TiCaTeO6 (P312); r2SCAN with HSE06 band edges; p-type doping limit above the VBM: 2.06 eV
wurtzite-derived Mg2PN3; r2SCAN with HSE06 band edges; p-type doping limit above the VBM: -0.10 eV; E_C − E_F at the n-type dopability limit: 1.24 eV
Ba2CaUO6 (C2/m); r2SCAN with HSE06 band edges (remark: only lower bounds); p-type doping limit above the VBM: 1.04 eV; E_C − E_F at the n-type dopability limit: -0.49 eV
double perovskite MgLa2GeO6; r2SCAN with HSE06 band edges; p-type doping limit above the VBM: 1.25 eV; E_C − E_F at the n-type dopability limit: 2.06 eV